Simulation summary

Calculations on tetragonal Pd1 Y2 Zn1 (space group P4/mmm, tetragonal) with r2SCAN-L yield a unit cell volume of 88.17 Å³ and a number of atoms in the cell of 4.
With DFT-PBEsol, we obtain for tetragonal Al3 Co2 Zn1 (space group P4/mmm, tetragonal) a unit cell volume of 74.47 Å³ and a number of atoms in the cell of 6.
With DFT-r2SCAN, we obtain for TlGaSSe (space group R3m) a unit cell volume (hexagonal axes, 12 atoms) of 275.5 Å³.
Calculations on TlInBi2 (space group P4/mmm) with SevenNet-0 (machine-learned potential) yield a unit cell volume (Z = 1) of 125.8 Å³.
With DFT-PBEsol, we obtain for ScAgGe (space group P-62m) a unit-cell volume (9 atoms) of 160.6 Å³ and a volume per atom of 17.85 Å³.
Calculations on C16H16O4S (space group P-1) with r2SCAN+rVV10 yield a unit cell volume (Z = 2) of 679.3 Å³.
With HSE06+D3, we obtain for triclinic S2 Se2 Si1 Sn1 (space group P1, triclinic) a volume of the unit cell of 135.2 Å³ and a number of formula units Z of 1.
With rev-vdW-DF2, we obtain for hexagonal Ba2 H3 N1 O6 (space group P-62m, hexagonal) a unit-cell volume (12 atoms) of 158.2 Å³.
Calculations on cotunnite-type ZrO2 (space group Pnma) with DFT-r2SCAN yield a unit cell volume of 121.5 Å³ and a number of formula units Z of 4.
Calculations on orthorhombic Ba2 O3 Zn1 (space group Pnma, orthorhombic) with DFT-PBEsol yield a cell volume V (Z = 4) of 399.6 Å³.
Calculations on trigonal Mn4 S8 Ta1 (space group P3m1, trigonal) with DFT-r2SCAN yield a conventional cell volume of 243.8 Å³ and a number of atoms in the cell of 13.
Calculations on trigonal Ga5 In1 P3 Sb3 (space group P3m1, trigonal) with DFT-PBEsol yield a volume of the conventional unit cell of 301.4 Å³ and a number of atoms in the cell of 12.
Calculations on rhombohedral ordered Ba$_{0.5}$Sr$_{0.5}$ZrO$_3$ (space group R3, rhombohedral) with DFT-r2SCAN yield a unit cell volume (hexagonal axes, 30 atoms) of 468.7 Å³.
With DFT-r2SCAN, we obtain for hexagonal Mn6 Sc1 Si6 (space group P6/mmm, hexagonal) a cell volume of 168.7 Å³ and a number of atoms in the cell of 13.
Calculations on hexagonal RbICl$_2$ (rubidium dichloroiodate) (space group P6$_3$/mmc, hexagonal) with PET-OMAD-S+D3(BJ) (machine-learned potential) yield a cell volume (8 atoms) of 343.4 Å³ and a volume per atom of 42.92 Å³.
With DFT (LDA), we obtain for trigonal S1 Se1 Zr1 (space group P-3m1, trigonal) a unit-cell volume of 132.8 Å³ and a number of formula units Z of 2.